DFT results

## interface between Si<sub>0.8</sub>Tm<sub>0.2</sub>O<sub>1.9</sub> and 4H-SiC
r2SCAN with hybrid band edges results
remark: a learned potential made the glass; 4f levels left out
valence band offset (barrier for holes): 3.089 eV